We ran r2SCAN+U on ScSnMoO6 (space group P42nm) and found that its phonon contribution to the Helmholtz free energy (T = 50 K) is 70 meV per atom, its phonon contribution to the Helmholtz free energy (T = 100 K) is 69 meV per atom, its phonon contribution to the Helmholtz free energy (T = 200 K) is 62 meV per atom, its phonon contribution to the Helmholtz free energy (T = 298 K) is 48 meV per atom, its phonon contribution to the Helmholtz free energy (T = 600 K) is -31 meV per atom and its phonon contribution to the Helmholtz free energy (T = 1000 K) is -190 meV per atom.
When Li₄Al₃Ge₃O₁₂I sodalite is calculated with r2SCAN shifted to the HSE06 gap, the direct absorption onset at α = 10 μm⁻¹ is 6.31 eV, the linear absorption coefficient (direct transitions, 589 nm) is 0.00 per μm and the η_max of an ideal 0.5 μm thick solar cell (direct transitions only) is 0.0 %.
We ran DFT (r2SCAN) on cristobalite-type BPO4 (space group I-4) and found that its net magnetization is 0.0 μB per atom.
When Ge2 Ir1 Ni3 Si2 (space group Pm, #6) (+1.2% uniaxial strain parallel to [001]) is calculated with DFT (r2SCAN), the mean atomic volume is 13 Å³ per atom.
When Mn1 Nb2 Pd9 (space group P4/mmm, #123) is calculated with PBEsol+DMFT, the largest long-lived d-shell local moment in the paramagnetic state is 4.225 Bohr magnetons and the instantaneous d-shell moment (maximum over sites) is 4.286 Bohr magnetons.
We ran r2SCAN+U on Mg1 O10 V4 (space group Pm, #6) and found that its shear modulus of elasticity is 45.7 GPa, its Young's modulus E is 117 GPa, its Poisson ratio is 0.28, its volumetric mass density is 3.66 g/cm³, its K is 75.2 GPa and its universal elastic anisotropy (AU) is 1.5.
When the (111) surface of ThO2 (space group Fm-3m) (ending in O over Th) is calculated with DFT (r2SCAN), the surface energy σ is 1.0 J m-2.
We ran DFT (r2SCAN) on Ag5 Al1 La6 (space group Cmmm, #65) and found that its formation enthalpy is -0.3 eV atom⁻¹.
We ran r2SCAN+rVV10 on CeGdGa2I2 (space group P3m1) and found that its magnitude of ms(Ce) with SOC is 1.03 Bohr magnetons and its magnitude of ms(Gd) with SOC is 7.09 Bohr magnetons.
We ran hybrid DFT (HSE06) on a N interstitial in Ga1 N1 and found that its (2+/3+) triple donor level above the valence band is 0.02 eV, its (2+/3+) triple donor level below the conduction band is 3.18 eV, its (1+/2+) double donor level above the valence band is 0.33 eV, its (1+/2+) double donor level below the conduction band is 2.86 eV, its (0/1+) donor level above the valence band is 1.99 eV and its donor ionization energy (0/1+) is 1.20 eV.
We ran DFT (r2SCAN) on Ni1 Si2 Ti2 (space group C2/m, #12) and found that its nearest-neighbour bond length d(Ni–Si) is 2.21 Å and its nearest-neighbour bond length d(Ti–Si) is 2.55 Å.
We ran DFT (r2SCAN) on Cr2 S3 (space group P2₁/m, #11) (evaluated at temperature T = 300 K) and found that its lattice thermal conductivity κL is 13 W m-1 K-1, its κL (isotopically pure) is 13 W m-1 K-1, its κph with boundary scattering for 100 nm grains is 7.4 W m-1 K-1, its phonon thermal diffusivity Dph is 6.1 mm²/s, its constant-volume heat capacity is 2.07 MJ/(m³ K) and its anharmonic phonon line width in % of frequency (heat-capacity-weighted average) is 0.70. When Cr2 S3 (phase not stated) is measured, the thermal conductivity is 2.43 W/(m K).